Computed values

| Formula | Method | Remark | Result |
|---|---|---|---|
| MgCl$_2$(0001)/CdTe(111)B interface, lattice match 2 | r2SCAN+rVV10 | - | work of separation 0.205 J/m2; minimum interfacial distance 2.78 Å; interface dipole (ID) -0.530 eV |
| CuAl2-structured Mo$_2$B(101)–Au(001) interface | r2SCAN+rVV10 | - | work of separation 3.43 J/m2; adhesion energy W$_{ad}$ (capped at twice the metal's surface energy) 2.79 J/m2; wetting angle 0 °; interface distance d$_{int}$ 1.80 Å |
| SnSe$_2$(0001)/Mg$_2$Ge(111) interface | r2SCAN+rVV10 | - | work of separation 0.76 J/m2; minimum interfacial distance 2.66 Å |
| MoSi$_2$(001)/hexagonal MoTe$_2$(0001) interface | r2SCAN+rVV10 | this method failed a lab check: work of separation | work of separation 0.811 J/m2 |
| BaZnOS(010)/InGaP$_2$(001) [zincblende (100)] interface | r2SCAN+rVV10 | - | work of separation 0.53 J/m2; minimum interfacial distance 2.59 Å; interface dipole (ID) -0.44 eV |
| I-43d Y2C3(110) on Pm-3m ScPt(110) | r2SCAN+rVV10 | - | work of separation 1.83 J/m2; minimum interfacial distance 2.15 Å; ΔΦ (Y$_2$C$_3$ relative to ScPt) -0.94 eV |
| tetragonal BaHCl (001)/hexagonal BaNiO3 (11-20) | r2SCAN+rVV10 | - | work of separation 0.664 J/m2; minimum interfacial distance 2.74 Å; interface dipole (ID) 0.619 eV |
| ZnAl$_2$S$_4$(111)/Th$_3$N$_4$(0001) interface | r2SCAN+rVV10 | - | work of separation 1.81 J/m2; minimum interfacial distance 1.79 Å; interface dipole (ID) 0.56 eV |
| C2/m Nb6C5(11-1) on Pm-3m LiTl(100) | r2SCAN+rVV10 | - | work of separation 2.22 J/m2; minimum interfacial distance 2.02 Å; ΔΦ (Nb$_6$C$_5$ relative to LiTl) 1.72 eV |
| ζ-Fe2N-structured V$_2$C(110)–Ca(111) interface | r2SCAN+rVV10 | - | work of separation 2.17 J/m2; adhesion energy W$_{ad}$ (capped at twice the metal's surface energy) 1.12 J/m2; wetting angle 0 °; interface distance d$_{int}$ 1.92 Å |
| TiSb$_2$(101)/Ca(111) interface, lattice match 4 | r2SCAN+rVV10 | - | work of separation 2.06 J/m2; minimum interfacial distance 2.96 Å; ΔΦ (TiSb$_2$ relative to Ca) 1.24 eV |
| SrSnO$_3$(010)/Bi$_2$Al$_4$O$_9$(001) interface, lattice match 4 | r2SCAN+rVV10 | - | work of separation 1.06 J/m2; minimum interfacial distance 2.09 Å; interface dipole (ID) 0.966 eV |
| LuMg(100)/4H SiC(11-20) interface | r2SCAN+rVV10 | this method failed a lab check: work of separation | work of separation 3.66 J/m2 |
| Mo$_2$C(010)/tetragonal MoO$_2$(100) interface | r2SCAN+rVV10 | - | work of separation 3.21 J/m2; minimum interfacial distance 1.98 Å; ΔΦ (Mo$_2$C relative to MoO$_2$) -1.94 eV |
| SrPd$_5$(10-10)/AgCd$_2$GaS$_4$(010) interface | r2SCAN+rVV10 | this method failed a lab check: work of separation | work of separation 1.68 J/m2 |
| Pnma Ru2Si(001) on P213 RuSi(110) | r2SCAN+rVV10 | this method failed a lab check: work of separation | work of separation 4.44 J/m2 |
| cubic HfO$_2$(111)/LuNbO$_4$(22-1) interface | r2SCAN+rVV10 | - | work of separation 3.00 J/m2; minimum interfacial distance 2.16 Å; interface dipole (ID) -0.21 eV |
| R-3 CaPdF6(01-12) on P42/mnm Bi2MgO6(101) | r2SCAN+rVV10 | - | work of separation 0.85 J/m2; minimum interfacial distance 2.02 Å; interface dipole (ID) -0.10 eV |
| Ta$_3$AlC$_2$(0001)/Cu(110) interface, lattice match 2 | r2SCAN+rVV10 | - | work of separation 4.09 J/m2; minimum interfacial distance 2.47 Å; ΔΦ (Ta$_3$AlC$_2$ relative to Cu) 0.552 eV |
| P42/mnm CrO2(100) on P6/mmm BaAg5(10-10) | r2SCAN+rVV10 | - | work of separation 2.90 J/m2; minimum interfacial distance 2.32 Å; ΔΦ (CrO$_2$ relative to BaAg$_5$) 3.75 eV |
| Ti$_2$AlN(0001)/δ-NbN(100) interface | r2SCAN+rVV10 | - | work of separation 3.60 J/m2; minimum interfacial distance 2.08 Å; ΔΦ (Ti$_2$AlN relative to NbN) 1.67 eV |
| ZnSe(110)/GaAs(110) interface | r2SCAN+rVV10 | - | work of separation 1.34 J/m2; minimum interfacial distance 2.41 Å; interface dipole (ID) -0.0188 eV |
| P63mc ZnO(11-20) on Fm-3m Rb2Se(110) | r2SCAN+rVV10 | - | work of separation 0.764 J/m2; minimum interfacial distance 2.39 Å; interface dipole (ID) 1.23 eV |
| RbI(110)/Zn$_3$Mo$_2$O$_9$(001) interface | r2SCAN+rVV10 | - | work of separation 0.369 J/m2; minimum interfacial distance 2.68 Å; interface dipole (ID) -0.752 eV |